Calculated properties

## Ba2GdInTe5 in Cmc21
GGA-PBE results
unit cell volume (Z = 4): 1352 Å³

## AsSc₂Te in R-3m
GGA-PBEsol results
unit cell volume (hexagonal axes): 264.9 Å³
number of atoms in the cell: 12

## chromium monosilicide in P2₁3
GGA-PBE results
volume of the unit cell: 97.05 Å³
number of atoms in the cell: 8

## rock-salt LiCl in Fm-3m
rSCAN results
unit cell volume (Z = 4): 134.0 Å³
volume per atom: 16.75 Å³

## beta-AuTi₃ in Pm-3n
EAM (force field) results
unit cell volume: 147.2 Å³
number of formula units Z: 2

## GeMg₄O₈Zr in I-4
DFT-LDA results
unit cell volume (Z = 2): 352.0 Å³

## silver tantalum sulfide AgTa₃S₆ in P6₃/mcm
r2SCAN+rVV10 results
cell volume V: 396.6 Å³
number of atoms in the cell: 20

## C₂₀F₁₈ in C2
DFT-LDA results
cell volume: 789.1 Å³
number of formula units Z: 2

## FMg₆NSi₂ in Fm-3m
r2SCAN meta-GGA results
unit cell volume: 619.3 Å³
number of formula units Z: 4
volume per atom: 15.48 Å³

## Al₃HfNiRh₂Ti₂ in Amm2
MACE-MPA-0 (machine-learned potential) results
unit-cell volume (18 atoms): 276.8 Å³

## RuFe2Pd in P4/mmm
PET-OMat-S (machine-learned potential) results
unit cell volume: 54.75 Å³
number of formula units Z: 1

## intermetallic CoFe in Imma
MACE-MPA-0 (machine-learned potential) results
unit cell volume: 93.00 Å³
number of atoms in the cell: 8
volume per atom: 11.63 Å³

## intermetallic Hf₂Nb₃Pt in R-3m
PET-OMAD-S (machine-learned potential) results
volume of the unit cell (hexagonal axes): 334.4 Å³
number of atoms in the cell: 18
volume per atom: 18.58 Å³

## PtSe₃TeZr in P3m1
vdW-DF results
cell volume (6 atoms): 166.2 Å³

## GeMg₂O₆Si in R3
rigid-ion Morse (force field) results
unit cell volume (hexagonal axes): 287.4 Å³
number of formula units Z: 3
volume per atom: 9.581 Å³

## ZrTi3Zn8 in P3m1
r2SCAN meta-GGA results
unit cell volume: 182.8 Å³
number of formula units Z: 1
volume per atom: 15.23 Å³

## BrFHg in P-3m1
r2SCAN+D4 results
unit cell volume: 167.5 Å³
number of atoms in the cell: 6

## elpasolite Cs2NaYF6 in Fm-3m
r2SCAN meta-GGA results
cell volume (40 atoms): 734.8 Å³

## intermetallic TiNi₅ in Cmmm
r2SCAN meta-GGA results
unit cell volume (Z = 2): 132.8 Å³

## RbTeO3 in C2/c
r2SCAN meta-GGA results
unit cell volume (Z = 8): 606.8 Å³
volume per atom: 15.17 Å³

## Al₄Ga₃P₆Sb in R3m
PET-MAD-S 1.6 (machine-learned potential) results
cell volume (hexagonal axes): 902.8 Å³
number of atoms in the cell: 42
volume per atom: 21.50 Å³

## 9R-barium ruthenate in R-3m
r2SCAN meta-GGA results
volume of the conventional unit cell (hexagonal axes): 617.3 Å³
number of formula units Z: 9

## intermetallic Pd₃NiZn₂ in P4/mmm
r2SCAN meta-GGA results
volume of the unit cell: 81.89 Å³
number of atoms in the cell: 6

## magnesium tin telluride Mg₂SnTe₄ in I-42m
HSE06 hybrid DFT results
cell volume (Z = 2): 511.7 Å³